Calculated properties

formula  space group  system  theory  result  experiment
In<sub>2</sub>BaH<sub>2</sub>  No. 164  -  r²SCAN  density 5.73 g/cm³; energy above competing phases -43 meV/atom; cohesive energy 2.79 eV/atom; states at Fermi level 0.04 per eV per atom  -
(100) Ni<sub>2</sub>Fe<sub>3</sub> surface  No. 12  17.4 Å thick film  GGA-PBE  density of states within about 0.2 eV of the Fermi level 1.030 states/eV per atom; spin polarisation near the Fermi level -69.07 %; largest spin moment on one atom 2.710 μB  -
ordered Mg<sub>0.25</sub>Zn<sub>0.75</sub>O  No. 8  -  PET-OMAD-S (machine-learned potential)  volume 11.8 Å³/atom  -
scheelite-type strontium molybdate  -  -  GGA-PBEsol  density 4.755 g/cm³; mean distance to the nearest neighbour 1.908 Å; lattice constant a 5.390 Å; lattice constant c 11.90 Å; mean distance from the Sr site to its 8 nearest neighbours 2.579 Å  density = 4.662 g/cm³ (scheelite), a = 5.38, c = 11.97 Å (scheelite type)